Calculated properties

[r2SCAN meta-GGA] Br1 La1 Mo1 O4 (Pc) (remark: signs depend on the cell's orientation): Pockels coefficient r51 = 0.03 pm/V, Pockels coefficient r31 = 0.02 pm/V, Pockels coefficient r11 = -0.01 pm/V, Pockels coefficient r53 = -0.01 pm/V
[r2SCAN+rVV10] Ba2NiRhBi4 (Amm2): σ_abs/V for a small spherical nanoparticle in water at λ = 400–700 nm = 20 μm²/μm³, σ_abs/V for a small spherical nanoparticle in water at λ = 700–1350 nm = 7.6 μm²/μm³